Computed values

Calculations on Li2CuPS4 (I-4) with r2SCAN meta-GGA yield a bulk modulus B0 of 48 GPa.
Calculations on electrons in RbAu3Se2 (P-3m1) with r2SCAN+SOC yield a maximum power factor per unit relaxation time (PF/τ) at 300 K of 8.5 ×10¹⁰ W/(m K² s), a maximum power factor per unit relaxation time (PF/τ) at 600 K of 30 ×10¹⁰ W/(m K² s) and a maximum power factor per unit relaxation time (PF/τ) at 900 K of 52 ×10¹⁰ W/(m K² s).